crystal, space group, system, functional, transition level above valence band (+1/-1) [eV], transition level below conduction band (+1/-1) [eV]
orthorhombic Ba2BN2F, Pnma, H_i defect, r2SCAN with HSE06 band edges, 2.19, 1.50